Calculated properties

trigonal AgScSe2(0001)/hexagonal MoSe2(0001) junction, fit 2 / r2SCAN+rVV10 / ideal work of separation: 0.623 J/m2 / shortest interfacial contact distance: 2.60 Å / dipole potential step across the interface: -0.290 eV
β′-NbRu(101)/tetragonal AlInP2(100) [zincblende (110)] junction / r2SCAN+rVV10 (remark: this method failed a lab check: work of separation) / ideal work of separation: 2.69 J/m2